Computed values

Within DFT-r2SCAN, orthorhombic C₂GaHf₄ (Cmcm) is found to have a calculated band gap of 0.00 eV.
Within r2SCAN with spin–orbit coupling, monoclinic S₄ScTa (P2/m) (remark: The undoped crystal's own electrons and holes change the coefficient by 10 μV/K or more up to 10¹⁸ per cm³ at 300 K, up to 10¹⁹ at 600 K and up to 10²⁰ at 900 K, and the second set's often at heavier doping and lower temperature too. Those values, of which some even have their sign reversed, hang on the gap, and on giving electrons and holes the same relaxation time. r2SCAN usually makes a gap too narrow. HSE06 gives these bands a gap of 0.70 eV) is found to have an intrinsic carrier concentration at 300 K of 9.7e+16 cm⁻³, an intrinsic carrier concentration at 600 K of 6.3e+18 cm⁻³ and an intrinsic carrier concentration at 900 K of 3.3e+19 cm⁻³.
NbPtCu4 (F-43m) was studied in DFT-r2SCAN, where its ω_p equals 3.78 eV, its √⟨v_F²⟩ equals 3.29 ×10⁵ m/s and its ρ_0λ product equals 11.7 ×10⁻¹⁶ Ω m².
Within DFT-HSE06, LiNi2O4 (Imma) is found to have a calculated direct band gap of 2.52 eV, a calculated density of 4.90 g/cm^3 and an E_hull (compound itself excluded from the hull) of 52 meV atom⁻¹.
The (10-1) surface of Sr2RhSbO6 (P21/c) (ending in 2 O over O, from the bulk band edges) was studied in DFT-r2SCAN, where its surface ionization potential (IP) equals 4.95 eV.
orthorhombic AlNNb₃ (Cmcm) was studied in SCAN+rVV10 (remark: doubtful: it includes the strain energy of another functional's geometry), where its formation energy equals -0.79 eV atom⁻¹.
monoclinic AlLaMg₁₁ (C2/m) was studied in DFT-r2SCAN, where its R at λ = 450 nm equals 76 %, its R at λ = 550 nm equals 76 %, its R at λ = 633 nm equals 78 % and its R at λ = 650 nm equals 78 %.
N-type carriers in orthorhombic HfO₈S₂ (Pnma) was studied in HSE06 with spin–orbit coupling, where its Seebeck coefficient at 600 K and a carrier concentration of 1e+18 cm⁻³ equals -714 μV K⁻¹, its Seebeck coefficient at 600 K and a carrier concentration of 1e+19 cm⁻³ equals -516 μV K⁻¹, its Seebeck coefficient at 600 K and a carrier concentration of 1e+20 cm⁻³ equals -318 μV K⁻¹ and its Seebeck coefficient at 600 K and a carrier concentration of 1e+21 cm⁻³ equals -126 μV K⁻¹.
Within DFT-r2SCAN, cubic InNa (Fd3̄m) is found to have a Bader volume averaged over Na sites of 10.2 Å³ and a Bader volume averaged over In sites of 38.9 Å³.
Within DFT-HSE06, a (100) slab of tetragonal Ba₃Cu₃O₁₂Sc₄ (I4/mcm) (outermost layer 2 O, subsurface Cu, from the bulk band edges) is found to have a surface ionization potential (IP) of 6.98 eV.
A (001) slab of tetragonal Cl₄SrZn (I4₁/a) (film thickness 14.3 Å) was studied in SG4, where its E_vac − E_CBM equals 3.08 eV.
Within DFT-r2SCAN, a (210) slab of orthorhombic CuHfSi (Pnma) is found to have a vacuum work function of 4.33 eV.
Within DFT-r2SCAN, tetragonal AlNi₂Ta₂ (P4/mbm) is found to have a volume of 14.4 Å3/atom.
RbTiIO6 (P312) was studied in DFT-r2SCAN, where its average electron effective mass equals 0.98 mₑ.
Within DFT-r2SCAN, filled skutterudite Fe₄P₁₂Th is found to have a Bader volume averaged over Th sites of 18.5 Å³, a Bader volume averaged over Fe sites of 9.9 Å³ and a Bader volume averaged over P sites of 14.8 Å³.
Within r2SCAN shifted to the HSE06 gap, Na2RuH6 (Cmcm) is found to have a refractive index along the a axis at 589 nm of 2.28, a b-axis refractive index at 589 nm of 2.19 and a refractive index n in the crystallographic c direction at λ = 589 nm of 2.43.